Computed values

DFT-PBEsol run on Ba2Sr6Ni (No. 225) finished: cell volume (36 atoms) = 1732 Å³
MACE-MPA-0 (machine-learned potential) run on Mo2WAl (No. 123) finished: cell volume = 61.65 Å³, number of atoms in the cell = 4
DFT-PBEsol run on As4N3F3 (No. 12) finished: cell volume = 257.3 Å³, number of atoms in the cell = 20, volume per atom = 12.86 Å³
DFT (LDA) run on half-Heusler HfPdSn finished: cell volume = 241.1 Å³, number of atoms in the cell = 12, volume per atom = 20.09 Å³
DFT (r2SCAN) run on YCu8Zn4 (No. 139) finished: cell volume = 351.8 Å³, number of atoms in the cell = 26
SevenNet-l3i5 (machine-learned potential) run on LaCo2B2 (No. 70) finished: cell volume = 523.8 Å³, number of formula units Z = 8
r2SCAN+rVV10 run on PdAsSe3 (No. 11) finished: cell volume = 215.1 Å³, number of formula units Z = 2
DFT (r2SCAN) run on B1 lanthanum mononitride finished: cell volume = 149.3 Å³, number of atoms in the cell = 8
DFT (r2SCAN) run on Hf3NiC (No. 63) finished: cell volume = 320.4 Å³, number of formula units Z = 4, volume per atom = 16.02 Å³
DFT (r2SCAN) run on LaCu3Si (No. 99) finished: cell volume = 86.04 Å³, number of atoms in the cell = 5, volume per atom = 17.21 Å³
PET-OMat-S (machine-learned potential) run on Cd2HgZnTe4 (No. 6) finished: cell volume = 277.8 Å³, number of formula units Z = 1
HISS+SOC run on CsLiAu2F8 (No. 44) finished: cell volume = 444.1 Å³, number of formula units Z = 2